DFT results

| Crystal | Symmetry | System | Theory | Result |
|---|---|---|---|---|
| orthorhombic FeHf₈Te₆ | Pmmn, No. 59 | - | r²SCAN | C44 28.7 GPa; C55 38.1 GPa; C66 49.0 GPa |
| monoclinic Sb₄S₂SeTe₃ | Cm, No. 8 | 2D form, 1 layer | HSE06+D3(BJ) | theoretical smallest direct gap 1.439 eV |
| orthorhombic Nb₃IrB₄ | Pmmm, No. 47 | - | r²SCAN | G-modulus 148 GPa; E 379 GPa |
| HfO2 | Pca21 | La on Hf's site next to Y on Hf's site | HSE | complex binding energy (positive means attraction) for (La_Hf–Y_Hf)× from La_Hf× + Y_Hf× 0.74 eV; complex binding energy (positive means attraction) for (La_Hf–Y_Hf)′′ from La_Hf′ + Y_Hf′ -0.12 eV |
| Ga2SbSe4 | P4/nnc | Sb vacancy, in the growth that favours it most | r2SCAN+rVV10 with HSE06 band edges | ΔEf(q = -1) with the Fermi energy at the VBM 2.23 eV; ΔEf(q = -2) with the Fermi energy at the VBM 3.68 eV; ΔEf(q = -3) with the Fermi energy at the VBM 5.44 eV |
| cubic LaIrGe | P2₁3, No. 198 | - | r²SCAN | 5d-projected electron count per La site in the occupied bands 2.0; occupied La 5d band centre relative to EF -2.33 eV; 4f-projected electron count per La site in the occupied bands 0.2; occupied La 4f band centre relative to EF -1.70 eV; 5d-projected electron count per Ir site in the occupied bands 8.1; occupied Ir 5d band centre relative to EF -2.68 eV |
| tetragonal SrCa₂BiN | P4/mmm, No. 123 | Ca on the Sr site (Ca_Sr), in the growth that favours it most | r2SCAN+rVV10 with HSE06 band edges | formation energy with the Fermi level at midgap -0.04 eV |
| orthorhombic MoFe₂B₄(112) surface | Immm, No. 71 | outermost layer B, subsurface FeB | r²SCAN | mean of the two principal surface stresses (tension positive) 2.9 N/m |
| β-gallium sesquioxide | - | Al replacing Ga adjacent to Si replacing Ga (Al_Ga–Si_Ga) | r²SCAN | complex binding energy (positive means attraction) for (Al_Ga–Si_Ga)• from Al_Ga× + Si_Ga• 0.00 eV |
| tetragonal CrPd₉Zn₂ | P4/mmm, No. 123 | - | r2SCAN + SOC | magnetocrystalline anisotropy K -0.20 MJ/m³; magnetocrystalline anisotropy energy -0.22 meV per magnetic atom |
| hexagonal Tb₂Mn₃Cu₉P₇ | P-6, No. 174 | - | r²SCAN | volume-normalized absorption cross section of a small nanosphere in water (400–700 nm) 12 μm²/μm³; volume-normalized absorption cross section of a small nanosphere in water (700–1350 nm) 3.2 μm²/μm³ |
| rhombohedral Ba₂RhPtGa₆ | R-3m, No. 166 | - | r²SCAN | electric field gradient Vzz at Ba -9.73 ×10²¹ V/m²; electric field gradient asymmetry η at the barium nucleus 0.00; abs(CQ) for Ba 55.5 MHz; highest zero-field quadrupole resonance frequency of the Ba nuclei 27.7 MHz; electric field gradient Vzz at Ga -9.71 ×10²¹ V/m²; electric field gradient asymmetry η at the gallium nucleus 0.56 |